Calculated properties

According to LDA, ordered Pb$_{2}$CdSe$_{2.5}$Te$_{0.5}$ (P-3m1, trigonal) has a computed min. direct gap of 0.330 eV.